Simulation summary

- CsRbSnTeS2 (space group C2/m), at 300 K: r²SCAN+rVV10 lattice thermal conductivity within one 100 nm grain (a) 0.41 W/(m K), lattice thermal conductivity within one 100 nm grain (b) 0.59 W/(m K), lattice thermal conductivity within one 100 nm grain (c) 0.37 W/(m K)
- 24R-SiC (space group R3m), at 600 K: r2SCAN lattice thermal conductivity within one 100 nm grain (a) 68 W/(m K), lattice thermal conductivity within one 100 nm grain (b) 68 W/(m K), lattice thermal conductivity within one 100 nm grain (c) 47 W/(m K)
- monoclinic AgAlP₂S₆ (space group C2, #5), at 300 K: r²SCAN+rVV10 lattice thermal conductivity within one 100 nm grain (a) 1.4 W/(m K), lattice thermal conductivity within one 100 nm grain (b) 1.3 W/(m K), lattice thermal conductivity within one 100 nm grain (c) 0.43 W/(m K)
- monoclinic CaO₂ (space group C2/c, #15), at 300 K: r2SCAN lattice thermal conductivity within one 100 nm grain (a) 11 W/(m K), lattice thermal conductivity within one 100 nm grain (b) 11 W/(m K), lattice thermal conductivity within one 100 nm grain (c) 9.2 W/(m K)
- CuGa2AsTe2 (space group I-4m2), at 600 K: r²SCAN+rVV10 lattice thermal conductivity within one 100 nm grain (a) 4.2 W/(m K), lattice thermal conductivity within one 100 nm grain (b) 4.2 W/(m K), lattice thermal conductivity within one 100 nm grain (c) 2.3 W/(m K)
- rhombohedral Ga₂CrVO₆ (space group R3, #146), at 600 K: r²SCAN+U lattice thermal conductivity within one 100 nm grain (a) 3.6 W/(m K), lattice thermal conductivity within one 100 nm grain (b) 3.6 W/(m K), lattice thermal conductivity within one 100 nm grain (c) 3.9 W/(m K)
- monoclinic La₂OS₂ (space group P2₁/c, #14), at 300 K: r2SCAN lattice thermal conductivity within one 100 nm grain (a) 1.9 W/(m K), lattice thermal conductivity within one 100 nm grain (b) 2.5 W/(m K), lattice thermal conductivity within one 100 nm grain (c) 2.2 W/(m K)
- rhombohedral KNdTe₂ (space group R-3m, #166), at 300 K: r²SCAN+rVV10 lattice thermal conductivity within one 100 nm grain (a) 2.8 W/(m K), lattice thermal conductivity within one 100 nm grain (b) 2.8 W/(m K), lattice thermal conductivity within one 100 nm grain (c) 1.4 W/(m K)
- monoclinic K₂SmP₂S₇ (space group C2, #5), at 300 K: r²SCAN+rVV10 lattice thermal conductivity within one 100 nm grain (a) 0.61 W/(m K), lattice thermal conductivity within one 100 nm grain (b) 0.59 W/(m K), lattice thermal conductivity within one 100 nm grain (c) 0.35 W/(m K)
- monoclinic Zn₂Sn₂As₃N (space group C2, #5), at 600 K: r2SCAN lattice thermal conductivity within one 100 nm grain (a) 2.6 W/(m K), lattice thermal conductivity within one 100 nm grain (b) 2.8 W/(m K), lattice thermal conductivity within one 100 nm grain (c) 2.7 W/(m K)
- rhombohedral Sr₃Mn₂O₆ (space group R-3c, #167), at 300 K: r²SCAN+U lattice thermal conductivity within one 100 nm grain (a) 3.5 W/(m K), lattice thermal conductivity within one 100 nm grain (b) 3.5 W/(m K), lattice thermal conductivity within one 100 nm grain (c) 5.2 W/(m K)
- alpha-Rb₂Te (space group Pnma, #62), at 300 K: r²SCAN+rVV10 lattice thermal conductivity within one 100 nm grain (a) 0.41 W/(m K), lattice thermal conductivity within one 100 nm grain (b) 0.38 W/(m K), lattice thermal conductivity within one 100 nm grain (c) 0.44 W/(m K)